Calculated properties

According to DFT (r2SCAN), F6PaTl in Cmme has a conventional cell volume (Z = 4) of 575.0 Å³ and a volume per atom of 17.97 Å³.

According to r²SCAN+rVV10, ZrTaF6 in I4/mmm has a unit cell volume of 283.6 Å³, a number of formula units Z of 2 and a volume per atom of 17.73 Å³.